First-principles data

Calculations on Ca3Cl2Ga2O5 (I4/mmm) with SevenNet-0+D3(BJ) (machine-learned potential) yield a conventional cell volume (Z = 2) of 336.4 Å³.
Calculations on La2NpO6 (C2/m) with r²SCAN+U yield a volume of the unit cell (18 atoms) of 259.6 Å³.
With r2SCAN, we obtain for MoO5S (P4/n) a volume of the unit cell (14 atoms) of 159.2 Å³.
With r²SCAN+rVV10, we obtain for AgC2K (P4/mmm) a cell volume V of 93.05 Å³ and a number of atoms in the cell of 4.
With r2SCAN, we obtain for Ni3Pt6V (P2_1/m) a cell volume of 277.2 Å³ and a number of formula units Z of 2.
Calculations on Cu4La3O8Sc (P6_3/mmc) with r2SCAN yield a unit cell volume of 533.8 Å³ and a number of formula units Z of 2.
With r²SCAN+rVV10, we obtain for CoPtSe4 (P1) a conventional cell volume of 457.6 Å³, a number of atoms in the cell of 24 and a volume per atom of 19.07 Å³.
Calculations on PdSe (P4_2/mbc) with vdW-DF-cx yield a unit cell volume of 949.4 Å³ and a number of atoms in the cell of 48.
Calculations on Ba3Sn2 (P4_32_12) with PBE+D3(BJ) yield a cell volume V of 796.3 Å³, a number of atoms in the cell of 20 and a volume per atom of 39.82 Å³.
Calculations on AgNi (P-6m2) with MACE-MPA-0 (machine-learned potential) yield a cell volume V of 29.16 Å³, a number of formula units Z of 1 and a volume per atom of 14.58 Å³.
Calculations on La4SnPbO10 (P2/m) with r2SCAN yield a cell volume V (Z = 1) of 222.4 Å³.
With PBEsol, we obtain for BiO2S4Sb3 (Cm) a volume of the unit cell (20 atoms) of 417.0 Å³.